First-principles data

| Formula | Symmetry | Functional | Result |
|---|---|---|---|
| rhombohedral W₂TaN₃ | R32 | DFT-PBEsol | unit cell volume (hexagonal axes) 184.4 Å³; number of atoms in the cell 18; volume per atom 10.24 Å³ |
| cubic HfAg₃LiTe₄ | P4̄3m | DFT (r2SCAN) | unit cell volume (Z = 1) 273.7 Å³; volume per atom 30.41 Å³ |